Simulation summary

orthorhombic Tl$_{2}$Ba$_{2}$CuO$_{6}$ [No. 64] by PBE → volume of the conventional unit cell (Z = 4) 733.3 Å³
TaNb$_{2}$W$_{8}$ [No. 12] by PBEsol → conventional cell volume 354.2 Å³, number of atoms in the cell 22
LaThSbTe [R3m] by r2SCAN+rVV10 → unit cell volume (hexagonal axes) 395.6 Å³, number of atoms in the cell 12
Ca4NiO6 [R-3c] by r2SCAN → unit cell volume (hexagonal axes) 793.3 Å³, number of atoms in the cell 66, volume per atom 12.02 Å³
Na2Ba2V3F12 [R3] by r2SCAN+U → conventional cell volume (hexagonal axes, 57 atoms) 905.2 Å³
RaPbSeO$_{6}$ [No. 149] by PBEsol → unit cell volume 144.8 Å³, number of formula units Z 1
Nb4VIr5 [P4/mmm] by PBEsol → unit cell volume 151.3 Å³, number of formula units Z 1, volume per atom 15.13 Å³
La$_{5}$SiTe$_{4}$ [No. 87] by r2SCAN → cell volume V 673.2 Å³, number of atoms in the cell 20
RbAgPO$_{4}$ [No. 49] by r2SCAN → volume of the unit cell 257.3 Å³, number of atoms in the cell 14, volume per atom 18.38 Å³
Mg$_{2}$InSbN$_{4}$ [No. 31] by r2SCAN → unit-cell volume 222.8 Å³, number of formula units Z 2
AlCu [R-3m] by PBE → conventional cell volume (hexagonal axes) 82.76 Å³, number of atoms in the cell 6
VP$_{2}$O$_{7}$ [No. 14] by r2SCAN → volume of the unit cell 586.0 Å³, number of atoms in the cell 40
Pd(IO$_{3}$)$_{2}$ [No. 61] by BLYP (remark: it relaxed far from the starting structure) → volume of the conventional unit cell 697.3 Å³, number of formula units Z 4, volume per atom 19.37 Å³
ZrInGa2 [P4/mmm, no. 123] by r2SCAN → volume of the conventional unit cell 75.60 Å³, number of formula units Z 1, volume per atom 18.90 Å³
Au2ZnGeS4 [Pmn2_1, no. 31] by r2SCAN → volume of the unit cell (Z = 2) 349.4 Å³, volume per atom 21.84 Å³
Pd$_{5}$In$_{6}$ [No. 123] by PBE → unit-cell volume 212.1 Å³, number of formula units Z 1